DFT results

r2SCAN+rVV10 predicts that europium palladium silicide (EuPd2Si2) [I4/mmm] has a spin moment of europium of 6.70 μ_B.

r²SCAN gives ZrPtZn11 intermetallic [C2/m] a second-order elastic constant C44 of 81.0 GPa, a second-order elastic constant C55 of 64.4 GPa, a second-order elastic constant C66 of 55.3 GPa, a second-order elastic constant C15 of 0.7 GPa, a second-order elastic constant C25 of 2.3 GPa and a second-order elastic constant C35 of 4.6 GPa.

r2SCAN+rVV10 gives magnesium lanthanum zirconium oxide (MgLa2ZrO6) [R-3] (ε_biax = +0.5% in the (0001) plane) a calculated minimum direct band gap of 4.776 eV.

SG4 gives ZrPd5In intermetallic [P4/mmm] a volume of 17.0 Å³/atom.